DFT results

Formula; Space group; Case; Theory; Cell volume per atom [Å³ per atom]
K₃BiPu₂Se₆; C2/m, no. 12; -; r²SCAN+rVV10; 30.0
CsRb₂BiF₆; R3, no. 146; -; r²SCAN+SOC; 23.2
MgRuPdIn; F-43m; -0.8% biaxial strain in the (111) plane; PET-OMAD-S (machine-learned potential); 15.6
Ti₂BP; P6₃/mmc, no. 194; -; LDA; 12.8
Sc₅Zr₄Zn; P4/mmm, no. 123; -; r²SCAN; 22.7
Co2ZrSi2; I4/mmm; -; BEEF-vdW; 13.5
cubic perovskite CaNbO3; Pm-3m; -; GGA-PBEsol; 12.6
Hf₆MoSi; Pm3̄, no. 200; -; MS-PBEl; 19.5